[r2SCAN+rVV10 shifted to the HSE06 gap] K2AmCl6 (P21/c): calculated onset energy in excess of the band gap E_g = 0.15 eV, E_onset (direct absorption, α = 10/μm) = 2.78 eV, α at 589 nm (direct transitions only) = 8.3 per μm, theoretical maximum power conversion efficiency of a 0.5 μm thick solar cell from direct absorption = 20.0 %
[r2SCAN+U shifted to the HSE06 gap] NiV3(PO4)6 (P1): calculated onset energy in excess of the band gap E_g = 0.07 eV, E_onset (direct absorption, α = 10/μm) = 2.45 eV, α at 589 nm (direct transitions only) = 3.1 per μm, theoretical maximum power conversion efficiency of a 0.5 μm thick solar cell from direct absorption = 22.2 %
[r2SCAN shifted to the HSE06 gap] NbCu2EuSr2O8 (I4/mcm): calculated onset energy in excess of the band gap E_g = 0.05 eV, E_onset (direct absorption, α = 10/μm) = 2.65 eV, α at 589 nm (direct transitions only) = 0.00 per μm, theoretical maximum power conversion efficiency of a 0.5 μm thick solar cell from direct absorption = 9.4 %
[r2SCAN shifted to the HSE06 gap] V2TaAg2Se6 (C2/m): calculated onset energy in excess of the band gap E_g = 0.14 eV, E_onset (direct absorption, α = 10/μm) = 1.28 eV, α at 589 nm (direct transitions only) = 31 per μm, theoretical maximum power conversion efficiency of a 0.5 μm thick solar cell from direct absorption = 23.6 %
[r2SCAN shifted to the HSE06 gap] SrAsH (R3m): calculated onset energy in excess of the band gap E_g = 1.10 eV, E_onset (direct absorption, α = 10/μm) = 2.61 eV, α at 589 nm (direct transitions only) = 0.00 per μm, theoretical maximum power conversion efficiency of a 0.5 μm thick solar cell from direct absorption = 6.4 %
[r2SCAN+rVV10 shifted to the HSE06 gap] PbTlO2Br (P2_1/m): calculated onset energy in excess of the band gap E_g = 0.11 eV, E_onset (direct absorption, α = 10/μm) = 2.96 eV, α at 589 nm (direct transitions only) = 0.86 per μm, theoretical maximum power conversion efficiency of a 0.5 μm thick solar cell from direct absorption = 19.1 %
[r2SCAN+rVV10 shifted to the HSE06 gap] KSO2Br (Pmmn): calculated onset energy in excess of the band gap E_g = 0.01 eV, E_onset (direct absorption, α = 10/μm) = 2.70 eV, α at 589 nm (direct transitions only) = 0.00 per μm, theoretical maximum power conversion efficiency of a 0.5 μm thick solar cell from direct absorption = 8.8 %
[r2SCAN+U shifted to the HSE06 gap] KFeCO7P (P2_1): calculated onset energy in excess of the band gap E_g = 0.06 eV, E_onset (direct absorption, α = 10/μm) = 2.03 eV, theoretical maximum power conversion efficiency of a 0.5 μm thick solar cell from direct absorption = 31.3 %
[r2SCAN shifted to the HSE06 gap] Ca3Er2PuN6 (C2/m) (remark: 4f levels left out): calculated onset energy in excess of the band gap E_g = 0.29 eV, E_onset (direct absorption, α = 10/μm) = 2.70 eV, α at 589 nm (direct transitions only) = 4.6 per μm, theoretical maximum power conversion efficiency of a 0.5 μm thick solar cell from direct absorption = 21.5 %
[r2SCAN+rVV10 shifted to the HSE06 gap] MgCa2Sb2 (Cmc2_1): calculated onset energy in excess of the band gap E_g = 0.74 eV, E_onset (direct absorption, α = 10/μm) = 2.50 eV, α at 589 nm (direct transitions only) = 2.6 per μm, theoretical maximum power conversion efficiency of a 0.5 μm thick solar cell from direct absorption = 15.8 %
[r2SCAN+rVV10 shifted to the HSE06 gap] KCl2 (C2/m): calculated onset energy in excess of the band gap E_g = 0.00 eV, E_onset (direct absorption, α = 10/μm) = 3.74 eV, α at 589 nm (direct transitions only) = 0.00 per μm, theoretical maximum power conversion efficiency of a 0.5 μm thick solar cell from direct absorption = 0.5 %
[r2SCAN shifted to the HSE06 gap] BiSc3S6 (P21/m): calculated onset energy in excess of the band gap E_g = 0.41 eV, E_onset (direct absorption, α = 10/μm) = 3.19 eV, α at 589 nm (direct transitions only) = 0.00 per μm, theoretical maximum power conversion efficiency of a 0.5 μm thick solar cell from direct absorption = 7.2 %
[r2SCAN shifted to the HSE06 gap] YHo2DyN4 (P2/m) (remark: 4f levels left out): calculated onset energy in excess of the band gap E_g = 0.34 eV, E_onset (direct absorption, α = 10/μm) = 1.43 eV, α at 589 nm (direct transitions only) = 20 per μm, theoretical maximum power conversion efficiency of a 0.5 μm thick solar cell from direct absorption = 22.0 %
[r2SCAN+rVV10 shifted to the HSE06 gap] YPoBr (Pmmn): calculated onset energy in excess of the band gap E_g = 0.93 eV, E_onset (direct absorption, α = 10/μm) = 2.64 eV, α at 589 nm (direct transitions only) = 0.047 per μm, theoretical maximum power conversion efficiency of a 0.5 μm thick solar cell from direct absorption = 8.6 %
[r2SCAN+rVV10 shifted to the HSE06 gap] Dy2GeI2 (P-3m1) (remark: 4f levels left out): calculated onset energy in excess of the band gap E_g = 0.45 eV, E_onset (direct absorption, α = 10/μm) = 0.94 eV, α at 589 nm (direct transitions only) = 32 per μm, theoretical maximum power conversion efficiency of a 0.5 μm thick solar cell from direct absorption = 8.7 %
[r2SCAN+rVV10 shifted to the HSE06 gap] CuSe2Cl (P2_1/c): calculated onset energy in excess of the band gap E_g = 0.19 eV, E_onset (direct absorption, α = 10/μm) = 2.03 eV, α at 589 nm (direct transitions only) = 14 per μm, theoretical maximum power conversion efficiency of a 0.5 μm thick solar cell from direct absorption = 25.0 %
[r2SCAN+rVV10 shifted to the HSE06 gap] TcI3Br (P2_1/m): calculated onset energy in excess of the band gap E_g = 0.11 eV, E_onset (direct absorption, α = 10/μm) = 1.82 eV, α at 589 nm (direct transitions only) = 35 per μm, theoretical maximum power conversion efficiency of a 0.5 μm thick solar cell from direct absorption = 29.5 %
[r2SCAN+rVV10 shifted to the HSE06 gap] Cs4AsBr (C2/c): calculated onset energy in excess of the band gap E_g = 0.26 eV, E_onset (direct absorption, α = 10/μm) = 1.23 eV, theoretical maximum power conversion efficiency of a 0.5 μm thick solar cell from direct absorption = 9.9 %
[r2SCAN+rVV10 shifted to the HSE06 gap] InBa3As3 (Cmce): calculated onset energy in excess of the band gap E_g = 0.20 eV, E_onset (direct absorption, α = 10/μm) = 1.98 eV, α at 589 nm (direct transitions only) = 12 per μm, theoretical maximum power conversion efficiency of a 0.5 μm thick solar cell from direct absorption = 26.3 %
[r2SCAN+rVV10 shifted to the HSE06 gap] C6H16I2N2Pd (C2/c): calculated onset energy in excess of the band gap E_g = 0.16 eV, E_onset (direct absorption, α = 10/μm) = 3.11 eV, α at 589 nm (direct transitions only) = 0.00 per μm, theoretical maximum power conversion efficiency of a 0.5 μm thick solar cell from direct absorption = 6.4 %
[r2SCAN shifted to the HSE06 gap] AgK2F5 (C2/c): calculated onset energy in excess of the band gap E_g = 0.05 eV, E_onset (direct absorption, α = 10/μm) = 2.74 eV, α at 589 nm (direct transitions only) = 0.00 per μm, theoretical maximum power conversion efficiency of a 0.5 μm thick solar cell from direct absorption = 9.2 %
[r2SCAN+rVV10 shifted to the HSE06 gap] OsHCl6 (P-1): calculated onset energy in excess of the band gap E_g = 0.10 eV, E_onset (direct absorption, α = 10/μm) = 2.32 eV, α at 589 nm (direct transitions only) = 7.7 per μm, theoretical maximum power conversion efficiency of a 0.5 μm thick solar cell from direct absorption = 23.8 %
[r2SCAN+rVV10 shifted to the HSE06 gap] BiPbS2Br (P2_1/m): calculated onset energy in excess of the band gap E_g = 0.63 eV, E_onset (direct absorption, α = 10/μm) = 2.93 eV, α at 589 nm (direct transitions only) = 0.042 per μm, theoretical maximum power conversion efficiency of a 0.5 μm thick solar cell from direct absorption = 9.8 %
[r2SCAN+rVV10 shifted to the HSE06 gap] vanadium(IV) selenide (R3m): calculated onset energy in excess of the band gap E_g = 0.22 eV, E_onset (direct absorption, α = 10/μm) = 1.56 eV, α at 589 nm (direct transitions only) = 36 per μm, theoretical maximum power conversion efficiency of a 0.5 μm thick solar cell from direct absorption = 18.9 %
[r2SCAN+U shifted to the HSE06 gap] VTaSr2O6 (P2_1/c): calculated onset energy in excess of the band gap E_g = 0.58 eV, E_onset (direct absorption, α = 10/μm) = 2.94 eV, α at 589 nm (direct transitions only) = 0.00 per μm, theoretical maximum power conversion efficiency of a 0.5 μm thick solar cell from direct absorption = 3.5 %
[r2SCAN shifted to the HSE06 gap] Cu3Sr2O4I2 (I4/mmm): calculated onset energy in excess of the band gap E_g = 0.38 eV, E_onset (direct absorption, α = 10/μm) = 2.72 eV, α at 589 nm (direct transitions only) = 0.00 per μm, theoretical maximum power conversion efficiency of a 0.5 μm thick solar cell from direct absorption = 7.7 %
[r2SCAN shifted to the HSE06 gap] TmPrS3 (P2_1/m) (remark: 4f levels left out): calculated onset energy in excess of the band gap E_g = 0.87 eV, E_onset (direct absorption, α = 10/μm) = 3.44 eV, α at 589 nm (direct transitions only) = 0.55 per μm, theoretical maximum power conversion efficiency of a 0.5 μm thick solar cell from direct absorption = 11.8 %
[r2SCAN shifted to the HSE06 gap] KAg(SO4)2 (P-1): calculated onset energy in excess of the band gap E_g = 0.10 eV, E_onset (direct absorption, α = 10/μm) = 2.28 eV, α at 589 nm (direct transitions only) = 0.00 per μm, theoretical maximum power conversion efficiency of a 0.5 μm thick solar cell from direct absorption = 17.3 %
[r2SCAN shifted to the HSE06 gap] Re2ZrK2N6 (C2/m): calculated onset energy in excess of the band gap E_g = 0.85 eV, E_onset (direct absorption, α = 10/μm) = 2.68 eV, α at 589 nm (direct transitions only) = 0.44 per μm, theoretical maximum power conversion efficiency of a 0.5 μm thick solar cell from direct absorption = 10.7 %
[r2SCAN shifted to the HSE06 gap] SnAlAgSe4 (Imma): calculated onset energy in excess of the band gap E_g = 0.16 eV, E_onset (direct absorption, α = 10/μm) = 1.89 eV, α at 589 nm (direct transitions only) = 11 per μm, theoretical maximum power conversion efficiency of a 0.5 μm thick solar cell from direct absorption = 17.8 %
[r2SCAN+rVV10 shifted to the HSE06 gap] PuDy3K4S8 (R-3m) (remark: 4f levels left out): calculated onset energy in excess of the band gap E_g = 0.30 eV, E_onset (direct absorption, α = 10/μm) = 4.27 eV, α at 589 nm (direct transitions only) = 0.00 per μm, theoretical maximum power conversion efficiency of a 0.5 μm thick solar cell from direct absorption = 9.0 %
[r2SCAN+rVV10 shifted to the HSE06 gap] Cs2RhO3 (Cmcm): calculated onset energy in excess of the band gap E_g = 0.02 eV, E_onset (direct absorption, α = 10/μm) = 2.11 eV, theoretical maximum power conversion efficiency of a 0.5 μm thick solar cell from direct absorption = 8.9 %